Task: estimate the r²SCAN with HSE06 band edges result for the interface between GdSi and GaAs(110) (remark: this method failed a lab check: a barrier's change between two contacts on one III–V crystal; this method failed a lab check: a barrier's change between two nitrides or other such compounds on Si or Ge; 4f levels left out).
Answer: n-type Schottky barrier 0.33 eV and p-type Schottky barrier 0.90 eV

Task: estimate the DFT (r2SCAN) result for Pd2VSe4 (C2/m).
Answer: enthalpy of formation -0.50 eV/atom

Q: What does DFT (r2SCAN) give for Nb3Ru5Ni4 (Pmmm, no. 47)?
A: The DOS within ~0.4 eV of EF is 0.776 states/eV per atom.

Q: What does TASK give for Li2CdSiSe4 (I-42m, no. 121)?
A: The electron effective mass m* is 0.25 m_0.

Task: estimate the DFT (r2SCAN) result for Ag2ZnSiO4 (I-4, no. 82) (remark: without LO-TO splitting).
Answer: ω_max(Γ) 885 cm^-1

Q: What does DFT (r2SCAN) give for WCoNiRu (Pmmm, no. 47)?
A: The D(EF) with spin-orbit interaction is 0.51 per eV per atom and the binding energy per atom relative to free atoms (SOC included) is 5.70 eV/atom.

Task: estimate the r²SCAN+rVV10 result for Sb2S5 (P21/c, no. 14).
Answer: calculated density 3.83 g/cm^3, energy relative to competing phases 46 meV/atom and energy of cohesion 3.18 eV/atom
Measurements on Sb2S5 (amorphous) find a density of 4.12 g/cm³.

Q: What does hybrid DFT (HSE06) give for a complex of an Al dopant on a Si site and a B dopant on a Si site in beta-Si3N4 (remark: shallow levels aren't counted)?
A: The minimum stable defect charge q is -2 e.

Task: estimate the DFT (r2SCAN) result for ZnAlF5·2H2O (Imma, no. 74).
Answer: bulk modulus divided by modulus of rigidity 1.98, longitudinal sound velocity vL 6.37 km/s, transverse sound velocity 3.50 km/s, average sound velocity 3.90 km/s, Debye temperature θD 553 K and glass limit of κ_lat 1.7 W/(m K)

Q: What does r²SCAN with HSE06 band edges give for a Mn dopant on a Sb site in double perovskite Ba2YSbO6 (in the growth regime where the defect forms most readily)?
A: The energy of formation for net charge +2 with the electron chemical potential at the VBM is -0.04 eV, the energy of formation for net charge +1 with the electron chemical potential at the VBM is 0.41 eV, the energy of formation for net charge -1 with the electron chemical potential at the VBM is 2.27 eV, the energy of formation for net charge -2 with the electron chemical potential at the VBM is 6.23 eV and the energy of formation for net charge -3 with the electron chemical potential at the VBM is 10.85 eV.

Q: What does DFT (r2SCAN) give for Sc4AsS3 (I4/mmm, no. 139)?
A: The relative spread of the superconducting gap over the Fermi surface (r2SCAN, with any SOC correction) is 77 %, the clean-limit λL (r2SCAN, SOC-corrected where applicable) is 45 nm, the intrinsic coherence length ξ0 (r²SCAN, SOC-corrected where applicable) is 372 nm, the product λ⟨ω²⟩ of EPC constant and mean square phonon frequency in r2SCAN, with any SOC correction is 256 meV² and the α²F-weighted log-average phonon energy from r2SCAN, including any correction for SOC is 19.9 meV.

Q: What does DFT (r2SCAN) give for Hf3Ga2Al4 (C2/m, no. 12)?
A: The Hf 5d projected DOS at the Fermi level (states/eV per Hf atom) is 0.44, the Ga 4s projected DOS at the Fermi level (states/eV per Ga atom) is 0.007, the Ga 4p projected DOS at the Fermi level (states/eV per Ga atom) is 0.14 and the Al 3p projected DOS at the Fermi level (states/eV per Al atom) is 0.095.